Simulation summary

HfCu3Si2 (space group C2/m) was studied in DFT-r2SCAN, where its free-carrier plasma frequency equals 3.94 eV, its square root of the mean-square Fermi velocity equals 5.95 ×10⁵ m/s, its product of resistivity and mean free path equals 19.8 ×10⁻¹⁶ Ω m², its lowest plasma frequency ωp equals 3.56 eV, its largest principal value of ωp equals 4.27 eV and its ρλ along the most favorable axis equals 17.2 ×10⁻¹⁶ Ω m².

the niobium iridium silicide Nb₂IrSi₂ (space group P4/mbm) was studied in DFT-r2SCAN, where its free-carrier plasma frequency equals 2.88 eV, its square root of the mean-square Fermi velocity equals 2.33 ×10⁵ m/s, its product of resistivity and mean free path equals 14.6 ×10⁻¹⁶ Ω m², its lowest plasma frequency ωp equals 2.70 eV, its largest principal value of ωp equals 3.21 eV and its ρλ along the most favorable axis equals 12.1 ×10⁻¹⁶ Ω m².

VHSe (space group P2₁/m) was studied in r2SCAN+rVV10, where its free-carrier plasma frequency equals 0.95 eV, its square root of the mean-square Fermi velocity equals 2.13 ×10⁵ m/s, its product of resistivity and mean free path equals 126 ×10⁻¹⁶ Ω m², its lowest plasma frequency ωp equals 0.42 eV, its largest principal value of ωp equals 1.26 eV and its ρλ along the most favorable axis equals 77.9 ×10⁻¹⁶ Ω m².

the iridium palladium antimonide IrPdSb₆ (space group C2/m) was studied in r2SCAN+rVV10, where its free-carrier plasma frequency equals 2.26 eV, its square root of the mean-square Fermi velocity equals 3.38 ×10⁵ m/s, its product of resistivity and mean free path equals 35.6 ×10⁻¹⁶ Ω m², its lowest plasma frequency ωp equals 2.08 eV, its largest principal value of ωp equals 2.41 eV and its ρλ along the most favorable axis equals 32.5 ×10⁻¹⁶ Ω m².

Within DFT-r2SCAN, ScZrCS (space group P63mc) is found to have a free-carrier plasma frequency of 3.89 eV, a square root of the mean-square Fermi velocity of 4.79 ×10⁵ m/s, a product of resistivity and mean free path of 15.8 ×10⁻¹⁶ Ω m², a lowest plasma frequency ωp of 1.28 eV, a largest principal value of ωp of 4.68 eV and a ρλ along the most favorable axis of 11.0 ×10⁻¹⁶ Ω m².

Within DFT-r2SCAN, intermetallic CaNi₂Zn₉ (space group I4₁/amd) is found to have a free-carrier plasma frequency of 3.72 eV, a square root of the mean-square Fermi velocity of 3.54 ×10⁵ m/s, a product of resistivity and mean free path of 14.1 ×10⁻¹⁶ Ω m², a lowest plasma frequency ωp of 3.54 eV, a largest principal value of ωp of 3.81 eV and a ρλ along the most favorable axis of 13.3 ×10⁻¹⁶ Ω m².

the zirconium niobium oxide Zr₉Nb₄O₃ (space group P6₃/mmc) was studied in DFT-r2SCAN, where its free-carrier plasma frequency equals 1.97 eV, its square root of the mean-square Fermi velocity equals 2.19 ×10⁵ m/s, its product of resistivity and mean free path equals 29.3 ×10⁻¹⁶ Ω m², its lowest plasma frequency ωp equals 1.91 eV, its largest principal value of ωp equals 2.09 eV and its ρλ along the most favorable axis equals 23.7 ×10⁻¹⁶ Ω m².

Within DFT-r2SCAN, intermetallic Nb₅Rh₆Sn (space group Cmmm) is found to have a free-carrier plasma frequency of 3.47 eV, a square root of the mean-square Fermi velocity of 2.99 ×10⁵ m/s, a product of resistivity and mean free path of 14.1 ×10⁻¹⁶ Ω m², a lowest plasma frequency ωp of 2.48 eV, a largest principal value of ωp of 4.01 eV and a ρλ along the most favorable axis of 11.2 ×10⁻¹⁶ Ω m².

Within DFT-r2SCAN, the europium ruthenium boride EuRuB₄ (space group Pbam) is found to have a free-carrier plasma frequency of 2.01 eV, a square root of the mean-square Fermi velocity of 2.02 ×10⁵ m/s, a product of resistivity and mean free path of 29.3 ×10⁻¹⁶ Ω m², a lowest plasma frequency ωp of 1.54 eV, a largest principal value of ωp of 2.63 eV and a ρλ along the most favorable axis of 16.5 ×10⁻¹⁶ Ω m².

Within DFT-r2SCAN, the dysprosium iron carbide DyFeC₂ (space group Amm2) is found to have a free-carrier plasma frequency of 0.93 eV, a square root of the mean-square Fermi velocity of 1.71 ×10⁵ m/s, a product of resistivity and mean free path of 112 ×10⁻¹⁶ Ω m², a lowest plasma frequency ωp of 0.83 eV, a largest principal value of ωp of 0.98 eV and a ρλ along the most favorable axis of 105 ×10⁻¹⁶ Ω m².

Within DFT-r2SCAN, intermetallic ScZr₅Al₂ (space group Pbam) is found to have a free-carrier plasma frequency of 2.53 eV, a square root of the mean-square Fermi velocity of 2.42 ×10⁵ m/s, a product of resistivity and mean free path of 20.2 ×10⁻¹⁶ Ω m², a lowest plasma frequency ωp of 2.31 eV, a largest principal value of ωp of 2.87 eV and a ρλ along the most favorable axis of 16.7 ×10⁻¹⁶ Ω m².

Within DFT-r2SCAN, the lanthanum rhodium gallium germanide La₂Rh₃GaGe₄ (space group P4̄m2) is found to have a free-carrier plasma frequency of 4.19 eV, a square root of the mean-square Fermi velocity of 4.93 ×10⁵ m/s, a product of resistivity and mean free path of 14.6 ×10⁻¹⁶ Ω m², a lowest plasma frequency ωp of 2.53 eV, a largest principal value of ωp of 4.80 eV and a ρλ along the most favorable axis of 11.5 ×10⁻¹⁶ Ω m².

Within DFT-r2SCAN, intermetallic LaY₃Co (space group C2/m) is found to have a free-carrier plasma frequency of 1.92 eV, a square root of the mean-square Fermi velocity of 2.26 ×10⁵ m/s, a product of resistivity and mean free path of 32.0 ×10⁻¹⁶ Ω m², a lowest plasma frequency ωp of 1.84 eV, a largest principal value of ωp of 1.96 eV and a ρλ along the most favorable axis of 30.7 ×10⁻¹⁶ Ω m².

LaMgCuSi2 (space group I-4m2) was studied in DFT-r2SCAN, where its free-carrier plasma frequency equals 3.06 eV, its square root of the mean-square Fermi velocity equals 4.93 ×10⁵ m/s, its product of resistivity and mean free path equals 28.4 ×10⁻¹⁶ Ω m², its lowest plasma frequency ωp equals 2.97 eV, its largest principal value of ωp equals 3.11 eV and its ρλ along the most favorable axis equals 26.2 ×10⁻¹⁶ Ω m².

the rhodium titanium nitride RhTi₆N₄ (space group Cmcm) was studied in DFT-r2SCAN, where its free-carrier plasma frequency equals 3.11 eV, its square root of the mean-square Fermi velocity equals 2.85 ×10⁵ m/s, its product of resistivity and mean free path equals 15.8 ×10⁻¹⁶ Ω m², its lowest plasma frequency ωp equals 2.56 eV, its largest principal value of ωp equals 3.62 eV and its ρλ along the most favorable axis equals 12.8 ×10⁻¹⁶ Ω m².

Within r2SCAN+rVV10, intermetallic Sr₂Pd₃Bi₄ (space group Fmmm) is found to have a free-carrier plasma frequency of 2.93 eV, a square root of the mean-square Fermi velocity of 4.29 ×10⁵ m/s, a product of resistivity and mean free path of 25.9 ×10⁻¹⁶ Ω m², a lowest plasma frequency ωp of 2.68 eV, a largest principal value of ωp of 3.24 eV and a ρλ along the most favorable axis of 22.0 ×10⁻¹⁶ Ω m².